First-principles data

Formula  Symmetry  Method  Result
tetragonal Ru5Ta4Hf  P4/mmm, tetragonal  r²SCAN  Hf 5d projected DOS at the Fermi level (states/eV per Hf atom) 0.36; Ta 5d projected DOS at the Fermi level (states/eV per Ta atom) 0.79; Ru 4d projected DOS at the Fermi level (states/eV per Ru atom) 0.49
orthorhombic Al9La3Ge2  Immm, orthorhombic  r²SCAN  La 5d projected DOS at the Fermi level (states/eV per La atom) 0.50; La 4f projected DOS at the Fermi level (states/eV per La atom) 0.14; Al 3p projected DOS at the Fermi level (states/eV per Al atom) 0.22; Ge 4s projected DOS at the Fermi level (states/eV per Ge atom) 0.099; Ge 4p projected DOS at the Fermi level (states/eV per Ge atom) 0.24
orthorhombic Ir2BaB2  Fddd, orthorhombic  r²SCAN  Ba 5d projected DOS at the Fermi level (states/eV per Ba atom) 0.21; Ir 5d projected DOS at the Fermi level (states/eV per Ir atom) 0.20; B 2p projected DOS at the Fermi level (states/eV per B atom) 0.18
LaPdAl5  P4/mmm  r²SCAN  La 5d projected DOS at the Fermi level (states/eV per La atom) 0.43; La 4f projected DOS at the Fermi level (states/eV per La atom) 0.15; Pd 4d projected DOS at the Fermi level (states/eV per Pd atom) 0.15; Al 3p projected DOS at the Fermi level (states/eV per Al atom) 0.26
monoclinic Tl2Rb2Te3  C2/m, monoclinic  r2SCAN+rVV10  Tl 6s projected DOS at the Fermi level (states/eV per Tl atom) 0.014; Tl 6p projected DOS at the Fermi level (states/eV per Tl atom) 0.004; Te 5s projected DOS at the Fermi level (states/eV per Te atom) 0.001; Te 5p projected DOS at the Fermi level (states/eV per Te atom) 0.032
orthorhombic InCe2S5  Pbam, orthorhombic  r²SCAN  Ce 5d projected DOS at the Fermi level (states/eV per Ce atom) 0.052; Ce 4f projected DOS at the Fermi level (states/eV per Ce atom) 3.20; In 5s projected DOS at the Fermi level (states/eV per In atom) 0.007; In 5p projected DOS at the Fermi level (states/eV per In atom) 0.007; S 3p projected DOS at the Fermi level (states/eV per S atom) 0.028
monoclinic IrNi3V  Cm, monoclinic  r²SCAN  V 3d projected DOS at the Fermi level (states/eV per V atom) 1.07; Ni 3d projected DOS at the Fermi level (states/eV per Ni atom) 1.04; Ir 5d projected DOS at the Fermi level (states/eV per Ir atom) 0.67
monoclinic GaIn  P2_1/m, monoclinic  r²SCAN  In 5s projected DOS at the Fermi level (states/eV per In atom) 0.10; In 5p projected DOS at the Fermi level (states/eV per In atom) 0.23; Ga 4s projected DOS at the Fermi level (states/eV per Ga atom) 0.076; Ga 4p projected DOS at the Fermi level (states/eV per Ga atom) 0.29
tetragonal InRu4Y5  P4/mmm, tetragonal  r²SCAN  Y 4d projected DOS at the Fermi level (states/eV per Y atom) 0.40; Ru 4d projected DOS at the Fermi level (states/eV per Ru atom) 0.48; In 5s projected DOS at the Fermi level (states/eV per In atom) 0.025; In 5p projected DOS at the Fermi level (states/eV per In atom) 0.54
triclinic AuPd7La4  P-1, triclinic  r²SCAN  La 5d projected DOS at the Fermi level (states/eV per La atom) 0.63; La 4f projected DOS at the Fermi level (states/eV per La atom) 0.048; Pd 4d projected DOS at the Fermi level (states/eV per Pd atom) 0.15; Au 5d projected DOS at the Fermi level (states/eV per Au atom) 0.052
tetragonal NiNb4B  P4/mcc, tetragonal  r²SCAN  Nb 4d projected DOS at the Fermi level (states/eV per Nb atom) 0.59; Ni 3d projected DOS at the Fermi level (states/eV per Ni atom) 0.42; B 2p projected DOS at the Fermi level (states/eV per B atom) 0.094
LaMgCu2  Pmmn  r²SCAN  La 4f projected DOS at the Fermi level (states/eV per La atom) 0.11; Cu 3d projected DOS at the Fermi level (states/eV per Cu atom) 0.091
Zr4AlAs  P4/mcc  r²SCAN  Zr 4d projected DOS at the Fermi level (states/eV per Zr atom) 0.61; Al 3p projected DOS at the Fermi level (states/eV per Al atom) 0.29; As 4s projected DOS at the Fermi level (states/eV per As atom) 0.010; As 4p projected DOS at the Fermi level (states/eV per As atom) 0.078
tetragonal In9Y2Ca  P4/mmm, tetragonal  r²SCAN  Ca 3d projected DOS at the Fermi level (states/eV per Ca atom) 0.42; Y 4d projected DOS at the Fermi level (states/eV per Y atom) 0.62; In 5s projected DOS at the Fermi level (states/eV per In atom) 0.12; In 5p projected DOS at the Fermi level (states/eV per In atom) 0.30
monoclinic Na4O6  Cc, monoclinic  r²SCAN  O 2p projected DOS at the Fermi level (states/eV per O atom) 0.35
Ba2YO4  I4/mmm  r²SCAN  Ba 5d projected DOS at the Fermi level (states/eV per Ba atom) 0.064; Y 4d projected DOS at the Fermi level (states/eV per Y atom) 0.021; O 2p projected DOS at the Fermi level (states/eV per O atom) 0.88
tetragonal Sn3Pt4MnBa2  P-4m2, tetragonal  r²SCAN  Ba 5d projected DOS at the Fermi level (states/eV per Ba atom) 0.50; Mn 3d projected DOS at the Fermi level (states/eV per Mn atom) 0.15; Pt 5d projected DOS at the Fermi level (states/eV per Pt atom) 0.27; Sn 5s projected DOS at the Fermi level (states/eV per Sn atom) 0.033; Sn 5p projected DOS at the Fermi level (states/eV per Sn atom) 0.64
trigonal Zr5Te6  P-3m1, trigonal  r2SCAN+rVV10  Zr 4d projected DOS at the Fermi level (states/eV per Zr atom) 0.85; Te 5s projected DOS at the Fermi level (states/eV per Te atom) 0.009; Te 5p projected DOS at the Fermi level (states/eV per Te atom) 0.11
hexagonal Ga3ZnCa3Ge2  P-62m, hexagonal  r²SCAN  Ca 3d projected DOS at the Fermi level (states/eV per Ca atom) 0.20; Zn 3d projected DOS at the Fermi level (states/eV per Zn atom) 0.019; Ga 4s projected DOS at the Fermi level (states/eV per Ga atom) 0.10; Ga 4p projected DOS at the Fermi level (states/eV per Ga atom) 0.26; Ge 4s projected DOS at the Fermi level (states/eV per Ge atom) 0.036; Ge 4p projected DOS at the Fermi level (states/eV per Ge atom) 0.29
monoclinic Co3Fe  P2/m, monoclinic  r²SCAN  Fe 3d projected DOS at the Fermi level (states/eV per Fe atom) 0.50; Co 3d projected DOS at the Fermi level (states/eV per Co atom) 0.71
hexagonal Bi3ZnTi5  P6_3/mcm, hexagonal  r²SCAN  Ti 3d projected DOS at the Fermi level (states/eV per Ti atom) 0.77; Zn 3d projected DOS at the Fermi level (states/eV per Zn atom) 0.015; Bi 6s projected DOS at the Fermi level (states/eV per Bi atom) 0.010; Bi 6p projected DOS at the Fermi level (states/eV per Bi atom) 0.054
cubic Rh6Hf2B  Fm-3m, cubic  r²SCAN  Hf 5d projected DOS at the Fermi level (states/eV per Hf atom) 0.12; Rh 4d projected DOS at the Fermi level (states/eV per Rh atom) 0.81; B 2p projected DOS at the Fermi level (states/eV per B atom) 0.076
tetragonal Zn3NiHf4  P4/mmm, tetragonal  r²SCAN  Hf 5d projected DOS at the Fermi level (states/eV per Hf atom) 0.69; Ni 3d projected DOS at the Fermi level (states/eV per Ni atom) 0.60; Zn 3d projected DOS at the Fermi level (states/eV per Zn atom) 0.010
orthorhombic CoSbAs  Pmn2_1, orthorhombic  r²SCAN  Co 3d projected DOS at the Fermi level (states/eV per Co atom) 0.46; Sb 5s projected DOS at the Fermi level (states/eV per Sb atom) 0.016; Sb 5p projected DOS at the Fermi level (states/eV per Sb atom) 0.18; As 4s projected DOS at the Fermi level (states/eV per As atom) 0.015; As 4p projected DOS at the Fermi level (states/eV per As atom) 0.15
rhombohedral GaFe3N  R-3m, rhombohedral  r²SCAN  Fe 3d projected DOS at the Fermi level (states/eV per Fe atom) 0.27; Ga 4s projected DOS at the Fermi level (states/eV per Ga atom) 0.010; Ga 4p projected DOS at the Fermi level (states/eV per Ga atom) 0.033; N 2p projected DOS at the Fermi level (states/eV per N atom) 0.045
LiSr2Pt4Ge3  P-4m2  r²SCAN  Sr 4d projected DOS at the Fermi level (states/eV per Sr atom) 0.39; Pt 5d projected DOS at the Fermi level (states/eV per Pt atom) 0.38; Ge 4s projected DOS at the Fermi level (states/eV per Ge atom) 0.050; Ge 4p projected DOS at the Fermi level (states/eV per Ge atom) 0.58
tetragonal FeMnScB2  I-4m2, tetragonal  r²SCAN  Sc 3d projected DOS at the Fermi level (states/eV per Sc atom) 0.36; Mn 3d projected DOS at the Fermi level (states/eV per Mn atom) 0.59; Fe 3d projected DOS at the Fermi level (states/eV per Fe atom) 0.50; B 2p projected DOS at the Fermi level (states/eV per B atom) 0.17
tetragonal Al2PdIrSr  P4/nmm, tetragonal  r²SCAN  Sr 4d projected DOS at the Fermi level (states/eV per Sr atom) 0.33; Ir 5d projected DOS at the Fermi level (states/eV per Ir atom) 0.41; Pd 4d projected DOS at the Fermi level (states/eV per Pd atom) 0.24; Al 3p projected DOS at the Fermi level (states/eV per Al atom) 0.47
hexagonal InAg6Sb  P-6m2, hexagonal  r²SCAN  Ag 4d projected DOS at the Fermi level (states/eV per Ag atom) 0.041; In 5s projected DOS at the Fermi level (states/eV per In atom) 0.065; In 5p projected DOS at the Fermi level (states/eV per In atom) 0.58; Sb 5s projected DOS at the Fermi level (states/eV per Sb atom) 0.048; Sb 5p projected DOS at the Fermi level (states/eV per Sb atom) 0.42
orthorhombic CuPdTi  Pnma, orthorhombic  r²SCAN  Ti 3d projected DOS at the Fermi level (states/eV per Ti atom) 0.82; Pd 4d projected DOS at the Fermi level (states/eV per Pd atom) 0.087; Cu 3d projected DOS at the Fermi level (states/eV per Cu atom) 0.071
Zr4AsTe5  C2/m  r2SCAN+rVV10  Zr 4d projected DOS at the Fermi level (states/eV per Zr atom) 0.67; As 4s projected DOS at the Fermi level (states/eV per As atom) 0.005; As 4p projected DOS at the Fermi level (states/eV per As atom) 0.035; Te 5s projected DOS at the Fermi level (states/eV per Te atom) 0.004; Te 5p projected DOS at the Fermi level (states/eV per Te atom) 0.15
NiIr3  I4/mmm  r²SCAN  Ni 3d projected DOS at the Fermi level (states/eV per Ni atom) 0.75; Ir 5d projected DOS at the Fermi level (states/eV per Ir atom) 0.84